Ti4Pb2O9F2 [C2/m, No. 12] was studied in r2SCAN+U, where its conventional cell volume (34 atoms) equals 425.0 Å³ and its volume per atom equals 12.50 Å³. Within r²SCAN, ordered SrTi0.5Hf0.5O3 [I4/m, No. 87] is found to have a unit cell volume (20 atoms) of 255.5 Å³. Within r2SCAN+rVV10, HfTe4Cl6 [P-1] is found to have a unit cell volume (Z = 1) of 335.4 Å³. Al4GaSc5ZnO16 [C2/m, No. 12] was studied in r²SCAN, where its conventional cell volume equals 1138 Å³ and its number of atoms in the cell equals 108. SrO2 [C2] was studied in r²SCAN, where its unit cell volume (Z = 14) equals 638.4 Å³. RuCu2O5 [P2_1/c, No. 14] was studied in r²SCAN, where its cell volume equals 324.8 Å³ and its number of atoms in the cell equals 32. Within GGA-PBEsol, BiSrPO6 [P312, No. 149] is found to have a volume of the conventional unit cell (9 atoms) of 120.3 Å³. Within GGA-PBEsol, gallium orthoniobate (GaNbO4) [P1, No. 1] is found to have a unit cell volume of 302.7 Å³ and a number of atoms in the cell of 24.